Calculated properties

When nickel at the hafnium position (Ni$_{Hf}$) in Sr$_{7}$HfB$_{6}$O$_{18}$ in R$\bar{3}$ is calculated with r2SCAN with HSE06 band edges (remark: further charges may be stable), the (0/-) defect level above the top of the valence band is 1.83 eV, the (0/-) defect level below the bottom of the conduction band is 4.29 eV, the (-/2-) defect level above the top of the valence band is 2.19 eV, the (-/2-) defect level below the bottom of the conduction band is 3.93 eV, the (2-/3-) defect level above the top of the valence band is 5.50 eV and the (2-/3-) defect level below the bottom of the conduction band is 0.63 eV.
We ran r2SCAN with the coupling to phonons on ScZr$_{2}$Nb$_{5}$Cu$_{4}$ intermetallic in P4/mmm (spin-orbit: if heavy) and found that its Sommerfeld coefficient γ (r2SCAN, SOC-corrected where applicable) is 47.06 mJ/(mol K²).
When Ca$_{6}$Si$_{2}$NF in Fm$\bar{3}$m is calculated with GGA-PBEsol, the shear modulus (VRH average) is 45.66 GPa, the Hill-averaged Young's modulus is 107.2 GPa, the C$_{11}$ is 118.3 GPa, the C$_{12}$ is 22.90 GPa, the C$_{44}$ is 44.35 GPa and the Poisson's ratio ν$_{H}$ in the Hill approximation is 0.173.
We ran r²SCAN on CuIrS$_{2}$ (copper iridium sulfide) in P2/m and found that its average QTAIM atomic volume of Cu is 14.8 Å^3, its average QTAIM atomic volume of Ir is 15.5 Å^3 and its average QTAIM atomic volume of S is 18.4 Å^3.
We ran r2SCAN with spin–orbit coupling on hole carriers in ordered AgBSe$_{1.5}$S$_{0.5}$ in C2 and found that its thermoelectric power at 300 K and a carrier density of 1e+18 cm⁻³ is 618 uV/K, its thermoelectric power at 300 K and a carrier density of 1e+19 cm⁻³ is 423 uV/K, its thermoelectric power at 300 K and a carrier density of 1e+20 cm⁻³ is 243 uV/K and its thermoelectric power at 300 K and a carrier density of 1e+21 cm⁻³ is 104 uV/K.
When K2AgFeF6 in Fm-3m is calculated with r2SCAN+U shifted to the HSE06 gap, the long-wavelength refractive index is 1.55, the electronic dielectric constant is 2.42, the n(589 nm) is 1.58, the Abbe number V$_{d}$ is 24, the direct optical absorption onset E$_{onset}$ at 1 μm⁻¹ is 4.22 eV and the theoretical optical absorption onset relative to E$_{g}$ is 0.92 eV.
We ran SevenNet-l3i5 (machine-learned potential) on Li$_{5}$InO$_{4}$ (lithium indium oxide) in P2/m and found that its mean atomic volume is 9.5 A^3/atom.
We ran r²SCAN on the (0001) facet of SrErS$_{2}$ (strontium erbium sulfide) in R$\bar{3}$m and found that its E$_{vac}$ − E$_{F}$ is 3.04 eV.